Calculated properties

According to HSE06, a H_i center in aluminum-hafnium-oxygen glass (25 at.% Al, 12.5 at.% Hf and 62.5 at.% O) (arithmetic mean over sites, Fermi level at E_V, with respect to molecular H2) (remark: this method failed its lab check; a learned potential made the glass) has a formation energy of the defect with charge +1 of -3.18 eV and a formation energy of the defect with charge -1 of 4.76 eV.